Computed values

Ca₇IrN₆ [Ibam]
functional: r²SCAN
bulk modulus: 91 GPa

MgLi₂SiSe₄ [Pmn2₁]
functional: PET-MAD-S 1.6 (machine-learned potential)
bulk modulus: 35 GPa

MgP₂ [Pna2₁]
functional: r²SCAN
bulk modulus: 59 GPa

Ti₃Co₄Cu [R-3m]
functional: PET-OMat-S (machine-learned potential)
bulk modulus: 170 GPa

SrAg₂In₅ [Immm]
functional: r²SCAN
bulk modulus: 52 GPa

DyMn₄Al₈ [I4/mmm]
functional: r²SCAN
bulk modulus: 97 GPa

Sc₆GeTe₅ [C2/m]
functional: r²SCAN+rVV10
bulk modulus: 68 GPa

Ti₄CoAg [P4/mmm]
functional: r²SCAN
bulk modulus: 130 GPa

BaO [F-43m]
functional: r²SCAN
bulk modulus: 53 GPa
measured: BaO (NaCl type, Fm-3m): bulk modulus = 69 GPa

WMo₂Ga [P4₂/mmc]
functional: PET-OMAD-S (machine-learned potential)
bulk modulus: 240 GPa

Cu2ZnO4 [I41/amd]
functional: r²SCAN
bulk modulus: 96 GPa

EuRhGaGe [Pnma]
functional: r²SCAN
bulk modulus: 71 GPa

Li₂ScGa [Fm-3m]
functional: r²SCAN
bulk modulus: 53 GPa

Sr3IrO6 [P-31c]
functional: r²SCAN
bulk modulus: 89 GPa

Pd7InSn2 [I4/mmm]
functional: r²SCAN
bulk modulus: 139 GPa

Rh₃InSnS₂ [R-3m]
functional: r²SCAN
bulk modulus: 118 GPa